{"compound": "ZnIr2S4", "space_group": "Fd-3m", "method": "r2SCAN+rVV10", "cell volume V (56 atoms) [Å³]": 988.4}